Simulation summary

At the r²SCAN level, Sc4MgPt5 (P4/mmm) shows an unscreened free-electron (Drude) plasma energy of 6.53 eV, a lowest bare plasma energy over all polarisations of 5.93 eV, a lowest volume plasmon energy Ep of 11.75 eV, a plasmonic quality factor −ε1/ε2 at 633 nm of 1.0, a solar absorptance of an opaque sample of 32 % and a visible light transmission (VLT) through a 10 nm film of 47 %.
At the r²SCAN level, La2Ir2Ge (C2/c) shows an unscreened free-electron (Drude) plasma energy of 2.41 eV, a lowest bare plasma energy over all polarisations of 2.15 eV, a lowest volume plasmon energy Ep of 12.39 eV, a solar absorptance of an opaque sample of 47 %, a visible light transmission (VLT) through a 10 nm film of 26 % and an energy width ΔE of the hyperbolic window of 0.00 eV.
At the r²SCAN level, Sr6Au5Sb (Immm) shows an unscreened free-electron (Drude) plasma energy of 3.33 eV, a lowest bare plasma energy over all polarisations of 2.78 eV, a lowest volume plasmon energy Ep of 9.58 eV, a plasmonic quality factor −ε1/ε2 at 633 nm of 0.21, a solar absorptance of an opaque sample of 47 % and a visible light transmission (VLT) through a 10 nm film of 43 %.
At the r²SCAN level, Y6Mg5Sn (Cmmm) shows an unscreened free-electron (Drude) plasma energy of 2.70 eV, a lowest bare plasma energy over all polarisations of 2.36 eV, a lowest volume plasmon energy Ep of 11.92 eV, a plasmonic quality factor −ε1/ε2 at 633 nm of 0.12, a solar absorptance of an opaque sample of 45 % and a visible light transmission (VLT) through a 10 nm film of 27 %.